DFT (r2SCAN) gives monoclinic Li<sub>4</sub>Sr<sub>3</sub>Si<sub>2</sub>N<sub>6</sub> (C2/m) (T/K = 600) a frequency below which heat is carried (50%) of 86 cm-1 and a frequency below which heat is carried (90%) of 539 cm-1. r2SCAN+U predicts that V2MoSiO6 (P1) (at 300 K) has a frequency below which heat is carried (50%) of 90 cm-1 and a frequency below which heat is carried (90%) of 171 cm-1. DFT (r2SCAN) gives monoclinic CaLaMgAl<sub>2</sub>Si<sub>3</sub>O<sub>12</sub>(OH) (P2<sub>1</sub>/m) (T/K = 600) a frequency below which heat is carried (50%) of 75 cm-1 and a frequency below which heat is carried (90%) of 467 cm-1. DFT (r2SCAN) gives tetragonal lithium strontium nitride LiSrN (P4<sub>2</sub>/mmc) (T/K = 600) a frequency below which heat is carried (50%) of 85 cm-1 and a frequency below which heat is carried (90%) of 301 cm-1. r2SCAN+rVV10 predicts that rhombohedral ordered BaSe<sub>0.5</sub>S<sub>0.5</sub> (R-3m) (T/K = 600) has a frequency below which heat is carried (50%) of 50 cm-1 and a frequency below which heat is carried (90%) of 91 cm-1. r2SCAN+rVV10 gives orthorhombic cobalt chromium selenide CoCrSe<sub>2</sub> (Pmm2) (T/K = 600) a frequency below which heat is carried (50%) of 44 cm-1 and a frequency below which heat is carried (90%) of 100 cm-1. DFT (r2SCAN) gives La2TiS5 (Pnma) (at 600 K) a frequency below which heat is carried (50%) of 51 cm-1 and a frequency below which heat is carried (90%) of 131 cm-1. r2SCAN+rVV10 predicts that Al2SbAs (P-4m2) (at 300 K) has a frequency below which heat is carried (50%) of 60 cm-1 and a frequency below which heat is carried (90%) of 112 cm-1. DFT (r2SCAN) gives hexagonal CsCa(CO<sub>3</sub>)F (P-62m) (T/K = 300) a frequency below which heat is carried (90%) of 267 cm-1. DFT (r2SCAN) predicts that triclinic barium silver zinc fluoride BaAg<sub>2</sub>ZnF<sub>8</sub> (P-1) (T/K = 300) has a frequency below which heat is carried (50%) of 39 cm-1 and a frequency below which heat is carried (90%) of 153 cm-1. r2SCAN+rVV10 gives monoclinic lithium guanidinate (P2<sub>1</sub>/c) (T/K = 300) a frequency below which heat is carried (90%) of 150 cm-1. r2SCAN+U predicts that rhombohedral zinc gallium vanadium oxide Zn<sub>2</sub>GaV<sub>3</sub>O<sub>8</sub> (R-3) (T/K = 600) has a frequency below which heat is carried (50%) of 71 cm-1 and a frequency below which heat is carried (90%) of 190 cm-1.